Computed values

Task: estimate the DFT (r2SCAN) result for SrBaCaNSb (Pmmm).
Answer: unit-cell volume 141.6 Å³ and number of atoms in the cell 5

Q: What does optB86b-vdW give for AuPbBi (P4/nmm)?
A: The volume of the conventional unit cell is 157.1 Å³, the number of formula units Z is 2 and the volume per atom is 26.18 Å³.

Q: What does hybrid DFT (HSE06) give for AgTiO3 (Cmmm)?
A: The unit cell volume (20 atoms) is 232.4 Å³ and the volume per atom is 11.62 Å³.

Task: estimate the DFT (r2SCAN) result for Ba2PtAl (Amm2).
Answer: unit cell volume (8 atoms) 267.9 Å³

Task: estimate the DFT (r2SCAN) result for K2H2SSe (Pm).
Answer: unit cell volume 147.1 Å³ and number of atoms in the cell 6

Task: estimate the DFT (PBE) result for GaB3P2Sb2 (R3m).
Answer: unit-cell volume (hexagonal axes, Z = 3) 415.7 Å³

Task: estimate the r2SCAN+rVV10 result for (H3O)8HgSn3Cl24·32H2O (P-1).
Answer: unit cell volume 1716 Å³, number of atoms in the cell 156 and volume per atom 11.00 Å³

Q: What does DFT (r2SCAN) give for Zr2NiGe2 (C2/m)?
A: The cell volume V is 337.0 Å³, the number of atoms in the cell is 20 and the volume per atom is 16.85 Å³.

Task: estimate the AM05 result for CoFe (Pm-3m).
Answer: unit cell volume 21.85 Å³, number of formula units Z 1 and volume per atom 10.93 Å³

Q: What does hybrid DFT (HSE06) give for Na2TiO3 (Cmc21)?
A: The volume of the conventional unit cell is 353.3 Å³, the number of atoms in the cell is 24 and the volume per atom is 14.72 Å³.

Q: What does DFT-LDA give for Ti3ZrN4 (C2/m)?
A: The unit-cell volume is 157.2 Å³ and the number of atoms in the cell is 16.

Q: What does DFT (r2SCAN) give for CuMnSbO6 (C2/m)?
A: The volume of the unit cell is 366.5 Å³ and the number of formula units Z is 4.